Computed values

WO3(001) with a Co(0001) overlayer by r²SCAN+rVV10 => interface spacing 1.40 Å
Pt(111) on Si2N2O(010) (sinoite structure) by r²SCAN+rVV10 => interface spacing 1.94 Å
rock salt-type TaN(110) with a W(110) overlayer by r²SCAN+rVV10 => interface spacing 2.02 Å
TaN(100) contact to single-layer WSSe (Se side down) by r²SCAN+rVV10 => interface distance d 2.855 Å, work function Φ of the contact 3.107 eV, ΔE_vac on adding the sheet 1.338 eV